{"compound": "NiAu₂Sb₆", "space_group": "P3̄1m", "method": "r2SCAN+rVV10", "shear modulus [GPa]": 36.7, "E [GPa]": 96.1, "transverse contraction ratio": 0.31, "crystal density [g/cc]": 8.94, "bulk modulus B [GPa]": 83.3, "A^U": 0.62}
{"compound": "V₂Mo₈Al", "space_group": "C2/m", "method": "r2SCAN meta-GGA", "absorptive part of the interband relative permittivity at 0.5 eV": 116, "absorptive part of the interband relative permittivity at 0.75 eV": 76, "absorptive part of the interband relative permittivity at 1 eV": 77, "absorptive part of the interband relative permittivity at 1.25 eV": 62, "absorptive part of the interband relative permittivity at 1.5 eV": 46, "absorptive part of the interband relative permittivity at 2 eV": 32}
{"compound": "ScCr₂GeS₆", "space_group": "R3", "method": "r2SCAN meta-GGA", "formation energy per atom [eV per atom]": -1.05}
{"compound": "Bi₂OS₂", "space_group": "Cmc2₁", "method": "r2SCAN meta-GGA", "formation energy per atom [eV per atom]": -0.71}